DFT results

| crystal | symmetry | system | functional | remark | (2+/1+) CTL above the VBM [eV] | (2+/1+) CTL below the CBM [eV] | (1+/0) CTL above the VBM [eV] | (1+/0) CTL below the CBM [eV] |
|---|---|---|---|---|---|---|---|---|
| BiCuS2 | Pnma | Bi on Cu's site | r²SCAN+rVV10 with HSE06 band edges | further charges may be stable | 0.92 | 0.37 | 1.00 | 0.29 |
| orthorhombic Sr<sub>3</sub>TeS<sub>2</sub> | Immm, #71 | S vacancy | DD-RSH-CAM | further charges may be stable | 1.52 | 1.75 | 2.61 | 0.66 |